Calculated properties

| crystal | symmetry | case | functional | result | expt. |
|---|---|---|---|---|---|
| Ga3Sr2 | #43 | (100) surface plane, slab thickness = 13.0 Å | DFT-HSE06 | density of states within about 0.2 eV of the Fermi level 0.498 states/eV per atom | - |
| Ta4GaAlC2 | P-6m2 | (11-20) surface, 6.2 Å film | DFT-PBEsol | density of states within about 0.2 eV of the Fermi level 0.613 states/eV per atom | - |
| Cu2Pd3V | #123 | - | DFT (LDA) | density of states within about 0.2 eV of the Fermi level 0.811 states/eV per atom | - |
| L12 CrPt3 | #221 | +1.5% (001) biaxial strain, out-of-plane dimension fixed | DFT-r2SCAN | density of states within about 0.2 eV of the Fermi level 1.317 states/eV per atom; spin polarisation near the Fermi level 49.61 %; largest spin moment on one atom 3.260 μB; energy relative to the unstrained cell 10.31 meV/atom; mean in-plane stress, positive in tension 7.102 GPa | unstrained CrPt3 (Pm-3m): ordered moment 2.22 μB (for Cr, 300 K, ordered alloy) |
| GeNi2Zn2 | #164 | (10-10) surface plane, slab thickness = 3.4 Å | DFT-HSE06 | density of states within about 0.2 eV of the Fermi level 0.418 states/eV per atom | - |
| 1T-PtSe2 | P-3m1 | -1% uniaxial strain along [11-20] | rev-vdW-DF2 | density of states within about 0.2 eV of the Fermi level 0.277 states/eV per atom; mean Fermi velocity 4.219 10⁵ m/s; energy relative to the unstrained cell 0.777 meV/atom; uniaxial stress, positive in tension -1.197 GPa | - |
| CZr2 | #164 | - | DFT-PBEsol | density of states within about 0.2 eV of the Fermi level 0.696 states/eV per atom; mean Fermi velocity 2.886 10⁵ m/s | - |
| Au3PdZr2 | #99 | - | DFT-PBEsol | density of states within about 0.2 eV of the Fermi level 0.440 states/eV per atom | - |